| Formula | Space group | Theory | Result |
|---|---|---|---|
| rhombohedral calcium titanate (CaTiO3) | R3m | PET-OMat-S (machine-learned potential) | conventional cell volume (hexagonal axes) 179.6 Å³; number of formula units Z 3 |
| trigonal Ga2InBN4 | P3m1 | PBE | unit-cell volume 90.65 Å³; number of atoms in the cell 8 |
| SrPbO3 | I4/mcm | LDA | unit cell volume 291.6 Å³; number of atoms in the cell 20 |
| CsW3O9 | P6/mmm | PET-OMat-S (machine-learned potential) | unit cell volume (13 atoms) 191.6 Å³ |
| orthorhombic La2MgO4 | Cmce | SCAN | conventional cell volume 381.7 Å³; number of formula units Z 4 |
| hexagonal Al10Mn3 | P63/mmc | r²SCAN | conventional cell volume 383.8 Å³; number of atoms in the cell 26 |
| YZrN2 | R-3m | PBEsol | volume of the conventional unit cell (hexagonal axes) 154.2 Å³; number of atoms in the cell 12 |
| Bi2ZnTiMoO9 | C2 | r²SCAN+rVV10 | unit cell volume (Z = 4) 719.6 Å³ |
| Pd3Pt12Cu | P4/mmm | r²SCAN | cell volume 239.5 Å³; number of formula units Z 1 |
| tetragonal Ni3Co4Mn | P-4m2 | MEAM (force field) | unit cell volume (Z = 1) 89.25 Å³ |
| tetragonal AgPd5 | P4/mmm | LDA | cell volume (Z = 1) 86.58 Å³; volume per atom 14.43 Å³ |
| orthorhombic SnScAgS4 | Imma | r²SCAN | unit-cell volume 623.5 Å³; number of formula units Z 4; volume per atom 22.27 Å³ |